[r2SCAN+rVV10] Sn₄PS₂Cl [C2, #5]: magnetic moment per formula unit = 0.00 μB